DFT results

Formula & Symmetry & Functional & Remark & Result \\
\hline
As$_{6}$GeOsRe$_{2}$ & I4/mmm & HSE & - & calculated band gap 0.0 eV \\
amorphous Ge-Se-Te-As (27 at.% Se, 24 at.% Te and 18 at.% As, balance Ge) & - & r²SCAN & a learned potential made the glass & low-frequency dielectric constant 16.335 \\